DFT results

We ran r2SCAN+rVV10 on Sn6Ge7Te10S3 in R3 and found that its conventional cell volume (hexagonal axes) is 2186 Å³ and its number of formula units Z is 3.